DFT results

Calculations on cobalt titanium vanadium oxide (CoTiV₄O₁₂) (space group C2) with HSE06 hybrid DFT yield a largest magnitude of the magnetisation integrated over one Co-centred atomic sphere of 2.62 μ_B and a largest magnitude of the magnetisation integrated over one V-centred atomic sphere of 0.70 μ_B.
Calculations on Na2ScOsO6 (space group C2/m) with HSE06 hybrid DFT yield a largest magnitude of the magnetisation integrated over one Os-centred atomic sphere of 0.41 μ_B.
With HSE06 hybrid DFT, we obtain for RbMgUCl6 (space group P-31c) a largest magnitude of the magnetisation integrated over one U-centred atomic sphere of 2.72 μ_B.
With HSE06 hybrid DFT, we obtain for Nb2TeSe3 (space group P3m1) a largest magnitude of the magnetisation integrated over one Nb-centred atomic sphere of 0.61 μ_B.
Calculations on Hg₃CrO₂F₆ (space group R3̄m) with HSE06 hybrid DFT yield a largest magnitude of the magnetisation integrated over one Cr-centred atomic sphere of 1.65 μ_B.
With HSE06 hybrid DFT, we obtain for manganese chromium oxide (Mn₃Cr₃O₈) (space group C2/m) a largest magnitude of the magnetisation integrated over one Mn-centred atomic sphere of 3.99 μ_B and a largest magnitude of the magnetisation integrated over one Cr-centred atomic sphere of 2.50 μ_B.
Calculations on Na2CeCuCl8 (space group P-1) with HSE06 hybrid DFT yield a largest magnitude of the magnetisation integrated over one Cu-centred atomic sphere of 0.67 μ_B.
Calculations on SrCoPuO6 (space group P-31c) with HSE06 hybrid DFT yield a largest magnitude of the magnetisation integrated over one Pu-centred atomic sphere of 1.35 μ_B and a largest magnitude of the magnetisation integrated over one O-centred atomic sphere of 0.10 μ_B.
With HSE06 hybrid DFT, we obtain for chromium titanium fluoride (CrTiF₅) (space group C2/m) a largest magnitude of the magnetisation integrated over one Cr-centred atomic sphere of 3.10 μ_B and a largest magnitude of the magnetisation integrated over one Ti-centred atomic sphere of 0.72 μ_B.
With HSE06 hybrid DFT, we obtain for Rb3Re2NCl10 (space group I4/mmm) a largest magnitude of the magnetisation integrated over one Re-centred atomic sphere of 0.85 μ_B and a largest magnitude of the magnetisation integrated over one N-centred atomic sphere of 0.37 μ_B.
Calculations on calcium copper vanadium oxide (CaCu₃V₄O₁₂) (space group R3̄) with HSE06 hybrid DFT yield a largest magnitude of the magnetisation integrated over one V-centred atomic sphere of 0.78 μ_B and a largest magnitude of the magnetisation integrated over one Cu-centred atomic sphere of 0.72 μ_B.
With HSE06 hybrid DFT, we obtain for potassium rhodium oxide (KRh₂O₄) (space group Pm) a largest magnitude of the magnetisation integrated over one Rh-centred atomic sphere of 0.23 μ_B.